1. Na3PmTb2Te6 in C2/m: r²SCAN+rVV10 mean electron mass 0.44 electron masses
2. monoclinic K6Br2Cl3F in C2/m: r²SCAN+rVV10 mean electron mass 0.46 electron masses